First-principles data

DFT-PBEsol gives MoSi2-type Al2Fe (I4/mmm) a unit-cell volume of 75.39 Å³ and a number of formula units Z of 2.